r2SCAN run on BeYNaF₆ (P6̄, no. 174) finished: total spin moment per formula unit = 0.00 μB
r2SCAN+rVV10 run on AgSiAs (R3m, no. 160) finished: total spin moment per formula unit = 0.00 μB
r2SCAN run on Fe2Co2GaTe (P-6) finished: total spin moment per formula unit = 8.89 μB
r2SCAN run on CeIr2P2 (P4/nmm) finished: total spin moment per formula unit = 0.00 μB
r2SCAN run on AlZnGeN₃ (P6₁, no. 169) finished: total spin moment per formula unit = 0.00 μB
r2SCAN run on MoCaBa₃O₇ (P2₁/m, no. 11) finished: total spin moment per formula unit = 0.00 μB
HSEsol run on LiCo₅ (P4/mmm, no. 123) (remark: another spin order may be lower) finished: total spin moment per formula unit = 9.19 μB
r2SCAN run on Pd₂Mn (Pnma, no. 62) finished: total spin moment per formula unit = 0.00 μB